With r²SCAN, we obtain for Ca3Co4P4 in I-43m a magnetisation of 0.14 T and a spin polarisation at Fermi level of 86 %.
Calculations on InGa4Al2As7 in R3m with HSE06 yield a theoretical band gap of 1.16 eV.
Calculations on Rb2Na2BaSb2 in R-3m with r2SCAN + spin-orbit coupling yield a valence spin splitting of 0.00 meV, a valence spin splitting coefficient α of 0.00 eV Å, a conduction spin splitting of 0.00 meV and a conduction spin splitting coefficient α of 0.00 eV Å.
Calculations on Mg2HgSeTe2 in Cm with HSE12s yield a mean electron effective mass of 0.16 electron masses.
Calculations on ScFe2Pd8 in C2/m with r²SCAN yield a magnetisation of 0.56 T and a spin polarisation at Fermi level of -46 %.
With HSE06 + spin-orbit coupling, we obtain for Ta2NiSe7 in C2/m a undoped Seebeck coefficient (300 K) of -7 μV/K, a undoped Seebeck coefficient (600 K) of -3 μV/K and a undoped Seebeck coefficient (900 K) of -2 μV/K.
Calculations on MgSnSb in P2_1/m with r2SCAN+rVV10 yield a mean interband ε2 from 800 to 2500 nm of 11.
Calculations on Sr2MnO3Cl in P4/nmm with r2SCAN+U yield a states at the Fermi level per eV per atom of its element (Sr 4d) of 0.007, a states at the Fermi level per eV per atom of its element (Mn 3d) of 0.32, a states at the Fermi level per eV per atom of its element (O 2p) of 0.16 and a states at the Fermi level per eV per atom of its element (Cl 3p) of 0.008.